Pb2Mn2PAs [#25]
functional: PBEsol
total spin moment per formula unit: 0.00 μB

Sb2V2P3Cl3 [Pmm2]
functional: PBE
remark: another spin order may be lower
magnetic moment per formula unit: 4.02 μB

SrPtSi [P-6m2]
functional: r2SCAN
magnetic moment per formula unit: 0.00 μB

ilmenite FeTiO3
functional: HSE06+D3
remark: D3 may have made this false
magnetic moment per formula unit: 4.0 μB

ScZr3N [#221]
functional: r2SCAN
magnetic moment: 0.00 μB per formula unit

MoB2S4 [#174]
functional: r2SCAN+rVV10
total magnetic moment per formula unit: 0.00 μB

Zr3Mo7S18 [#8]
functional: r2SCAN
total magnetic moment: 0.00 μB/formula unit

MnCoPtSi [#216]
functional: r2SCAN
magnetic moment per formula unit: 6.0 μB

BaBi2O4 [R-3m]
functional: HSE06+D3
total spin moment: 0.00 μB per formula unit

EuMg3Ge3 [Cmcm]
functional: r2SCAN
magnetic moment: 0.00 μB per formula unit

V2Ti2O7 [C2/m]
functional: HSE06
remark: other calculations of this phase find no net moment
total spin moment: 4.00 μB/formula unit

OsSbS [P21/c]
functional: r2SCAN
total magnetic moment: 0.00 μB per formula unit